When NdCdAsO (P4/nmm, #129) is calculated with a model fitted to full electron-phonon transport (PBEsol, on bands fitted to HSE06's), the peak thermoelectric power factor for electron doping is 4.2 μW/(cm K²).